Computed values

Q: What does r2SCAN+rVV10 give for KV4O10 (space group Cmcm)?
A: The formation energy per atom is -2.6 eV/atom.

Task: estimate the r2SCAN meta-GGA result for Cl_i at the C49-TiSi2(010)/Si0.5Ge0.5(001) interface (1.62×10¹⁴ per cm²) (remark: the Fermi level reaches a band edge; a lone dopant may differ; an idealized interface; this method failed its lab check).
Answer: barrier height for electrons (ΦB,n) 0.55 eV and ΦBp 0.04 eV

Q: What does PBEsol+SOC give for MnNaKH6 (space group F-43m)?
A: The theoretical bandgap energy is 2.1 eV.

Task: estimate the r2SCAN meta-GGA result for Zn2EuPN4 (space group I-42m).
Answer: energy above hull (E_hull) 0.0 meV per atom, energy of cohesion 4.18 eV/atom and ρ 6.62 g/cm3